Simulation summary

Calculations on ZnBe4Te5 (#119) (temperature: 300) with Boltzmann equation in r2SCAN yield a mean lattice thermal conductivity in r2SCAN at 300 K of 24.2 W/(m K), a lattice thermal conductivity in its worst direction at 300 K by the Boltzmann equation in r2SCAN of 14.13 W/(m K), a ratio of the best direction's lattice thermal conductivity to the worst's at 300 K by the Boltzmann equation in r2SCAN of 2.07, a mean width of the phonons, as a share of their frequency, at 300 K by the Boltzmann equation in r2SCAN of 0.44 % and a share of the lattice thermal conductivity that is tunnelling between modes at 300 K by the Boltzmann equation in r2SCAN of 0.40 %.